[r²SCAN+rVV10] AgRh2F12 [P-1]: total spin moment per formula unit = 5.00 μB
[r²SCAN] Ir2MoNbSi2 [No. 26] (remark: another spin order may be lower): total spin moment per formula unit = 0.83 μB
[r²SCAN] C3Sc2W [No. 71]: total spin moment per formula unit = 0.00 μB
[PBE0] BaO4Sr3 [No. 221]: total spin moment per formula unit = 0.00 μB
[PBEsol] CoLaSb2 [No. 129] (remark: other calculations of this phase find no net moment): total spin moment per formula unit = 0.82 μB
[r²SCAN] Mg6Ir2O9 [P-31m]: total spin moment per formula unit = 0.00 μB
[r²SCAN+D4] Bi3Te4 [No. 166]: total spin moment per formula unit = 0.00 μB
[r²SCAN] Fe3Zn10 [No. 42]: total spin moment per formula unit = 7.10 μB
[PBEsol] AgO7PbRu2 [No. 74]: total spin moment per formula unit = 0.00 μB
[r²SCAN] Ge4InLu3O14 [No. 166]: total spin moment per formula unit = 0.00 μB
[r²SCAN] CeF8Rb3 [No. 139]: total spin moment per formula unit = 1.00 μB
[PBE] TiCr3Fe4S8 [P-3m1] (remark: not the ground state; doubtful): total spin moment per formula unit = 19.97 μB
[r²SCAN+rVV10] Ba2GdAlSe5 [P-1]: total spin moment per formula unit = 0.00 μB
[r²SCAN+rVV10] stannite-type CdCu2SiTe4: total spin moment per formula unit = 0.00 μB
[r²SCAN+U+rVV10] Ni4(Se2O7)(SeO4)3 [Amm2]: total spin moment per formula unit = 0.00 μB
[PBE+U] Ba2FeMnO5 [No. 39]: total spin moment per formula unit = 0.00 μB